crystal, space group, case, functional, remark, result
Al2 S5 Zn2, P2_1, -, r²SCAN, -, electron effective mass for density of states calculations 0.29 m_0; effective density of states for electrons at T = 300 K 4e+18 cm^-3; ΔE to next CB 0.39 eV; hole mass 1.8 m_0; valence-band density-of-states effective mass 2.5 m_0; 300 K effective density of valence-band states NV 1e+20 cm^-3
Mg4Ni3Rh, R-3m, -, r²SCAN, -, plasma frequency ωp 4.85 eV; RMS Fermi velocity 8.54 ×10⁵ m/s; ρ0λ product 18.5 ×10⁻¹⁶ Ω m²; minimum unscreened plasma frequency 4.83 eV; Drude plasma energy (maximum over directions) 4.88 eV; product of bulk resistivity and mean free path (ρ0λ) along the optimal axis 18.5 ×10⁻¹⁶ Ω m²
Ba2 H4 Pd1, Pnma, hole transport, r²SCAN with spin–orbit coupling, -, Seebeck coefficient S at T = 900 K and doping concentration 1e+18 cm⁻³ 780 uV/K; Seebeck coefficient S at T = 900 K and doping concentration 1e+19 cm⁻³ 582 uV/K; Seebeck coefficient S at T = 900 K and doping concentration 1e+20 cm⁻³ 384 uV/K; Seebeck coefficient S at T = 900 K and doping concentration 1e+21 cm⁻³ 190 uV/K
Ag4 Ca1 F6, P1, -, r²SCAN, -, rate of change of the band gap with pressure -13.6 meV/GPa; calculated V(dE_g/dV) 0.89 eV; calculated rate of change of the minimum vertical gap with the natural logarithm of volume 0.03 eV; bulk modulus under hydrostatic loading 65.3 GPa
Ag3 Ga2 Sr2, Cmcm, -, r²SCAN, -, electric field gradient (EFG) Vzz at gallium nuclei 4.65 ×10²¹ V/m²; (Vxx − Vyy)/Vzz at the Ga site 0.90; magnitude of e²qQ/h at the Ga site 19.2 MHz; position of the highest-frequency peak in the gallium NQR spectrum 10.8 MHz
AgOsF6, R-3, -, r²SCAN, -, 4d-projected electron count per Ag site in the occupied bands 9.9; occupied Ag 4d band centre relative to the VBM -0.85 eV; 5d-projected electron count per Os site in the occupied bands 5.0; occupied Os 5d band centre relative to the VBM -4.77 eV; 2p-projected electron count per F site in the occupied bands 5.5; occupied F 2p band centre relative to the VBM -4.63 eV
FrGdZnSe3, Cmcm, -, r²SCAN+rVV10 shifted to the HSE06 gap, -, refractive index in the long-wavelength limit 2.32; high-frequency dielectric constant 5.36; optical constant n at 589 nm 2.46; birefringence Δn at long wavelengths 0.113; birefringence at a wavelength of 589 nm 0.147; νd 12
Al3 Cu1 Rh2, P4/mmm, -, r²SCAN, -, ε′(633 nm) -11; imaginary part of the relative permittivity at 633 nm 18
NiSeO4, Cmcm, -, r²SCAN+U, -, elastic stiffness C44 60.0 GPa; elastic stiffness C55 52.8 GPa; elastic stiffness C66 44.5 GPa
Ba1 Mg2 Mn1 Te4, Cmcm, -, r²SCAN+rVV10, -, energy above the hull (EAH) 84 meV atom⁻¹; atomization energy per atom 3.52 eV/atom; mass density 5.15 g/cc; spin-orbit-corrected formation energy per atom -1.099 eV/atom
ferruccite (NaBF4), Cmcm, -, r²SCAN, -, rms vibrational amplitude of F in the a direction at 298 K 0.168 Å; square root of the b-axis mean-square displacement of F at 298 K 0.148 Å; rms thermal displacement of F atoms parallel to c at 298 K 0.166 Å
WSSe monolayer (Se side down) supported on antimony(01-12), -, -, r²SCAN+rVV10 with HSE06 band edges, "this method failed a lab check: a barrier's change between two contacts, against spectra", electron barrier height 0.936 eV; hole barrier height 0.994 eV
TiRhIrIn, F-43m, -, r²SCAN, -, μ_0M_s 0.15 T; DOS spin polarization at EF 21 %
C3 La2 Ni5, P4/mbm, -, r²SCAN, -, "photon-energy span of the hyperbolic band 0.00 eV; CIE 1976 a,b chroma 3; lightness in CIE L*a*b* colour space 71.3; a* value 3; yellowness (b*) 1; solar-weighted absorptance of a planar surface 51 %"
Lu5Ge3O, P63/mcm, -, r²SCAN, -, σ_abs/V for a small spherical nanoparticle in water at λ = 400–700 nm 13 μm²/μm³; σ_abs/V for a small spherical nanoparticle in water at λ = 700–1350 nm 5.8 μm²/μm³
Hf1 Ni2 Ti2, P4/mbm, -, r²SCAN, -, magnitude of e²qQ/h at the Ti site 12.3 MHz; position of the highest-frequency peak in the titanium NQR spectrum 2.49 MHz; electric field gradient (EFG) Vzz at nickel nuclei -3.51 ×10²¹ V/m²; (Vxx − Vyy)/Vzz at the Ni site 0.97; magnitude of e²qQ/h at the Ni site 13.7 MHz; position of the highest-frequency peak in the nickel NQR spectrum 7.87 MHz